When Mn$_4$Ni$_5$Zn in P4/mmm is calculated with DFT-r2SCAN, the elastic constant (C11) is 202 GPa, the elastic constant (C12) is 148 GPa, the elastic constant (C13) is 121 GPa, the elastic constant (C33) is 211 GPa, the elastic constant (C44) is 123 GPa and the elastic constant (C66) is 128 GPa. We ran DFT-r2SCAN on NaCl-type PaAs and found that its elastic constant (C11) is 314 GPa, its elastic constant (C12) is 27.4 GPa and its elastic constant (C44) is 34.5 GPa. We ran r2SCAN+rVV10 on La$_2$Mg$_2$Sb$_3$ in C2/m and found that its elastic constant (C44) is 33.0 GPa, its elastic constant (C55) is 28.8 GPa, its elastic constant (C66) is 27.3 GPa, its elastic constant (C15) is -9.5 GPa, its elastic constant (C25) is 0.1 GPa and its elastic constant (C35) is 2.0 GPa. When Sr$_4$CuGa$_3$ in Pmm2 is calculated with DFT-r2SCAN, the elastic constant (C11) is 66.6 GPa, the elastic constant (C12) is 19.3 GPa, the elastic constant (C13) is 21.4 GPa, the elastic constant (C22) is 51.2 GPa, the elastic constant (C23) is 25.1 GPa and the elastic constant (C33) is 34.7 GPa. When Sc$_3$Mg$_3$Pt$_2$ in P-62m is calculated with DFT-r2SCAN, the elastic constant (C11) is 126 GPa, the elastic constant (C12) is 68.9 GPa, the elastic constant (C13) is 66.2 GPa, the elastic constant (C33) is 105 GPa and the elastic constant (C44) is 26.0 GPa. When Y$_4$Rh$_3$Ir in P4/mmm is calculated with DFT-r2SCAN, the elastic constant (C11) is 174 GPa, the elastic constant (C12) is 89.1 GPa, the elastic constant (C13) is 101 GPa, the elastic constant (C33) is 166 GPa, the elastic constant (C44) is 41.8 GPa and the elastic constant (C66) is 32.1 GPa. When Nb$_2$Cu$_2$GeSi in P4mm is calculated with DFT-r2SCAN, the elastic constant (C11) is 282 GPa, the elastic constant (C12) is 158 GPa, the elastic constant (C13) is 121 GPa, the elastic constant (C33) is 308 GPa, the elastic constant (C44) is 92.0 GPa and the elastic constant (C66) is 156 GPa. When AsTeSe$_4$ in C2/m is calculated with r2SCAN+rVV10, the elastic constant (C11) is 37.0 GPa, the elastic constant (C12) is 19.1 GPa, the elastic constant (C13) is 23.5 GPa, the elastic constant (C22) is 88.4 GPa, the elastic constant (C23) is 39.1 GPa and the elastic constant (C33) is 82.1 GPa.